With PET-MAD, on structures that it relaxed and DFT didn't, we obtain for a (02-21)-oriented surface of iridium selenide Ir3Se8 (space group R-3, no. 148) (remark: on the first side of (02−21), with the saddle 0.09 eV below the gas) an activation energy for dissociative chemisorption of H2(g) (ML potential energies and geometries) of 0.00 eV.